Simulation summary

## Al2SeS2 [I41md]
DFT-r2SCAN results
G-modulus: 23 GPa
Young's modulus: 55 GPa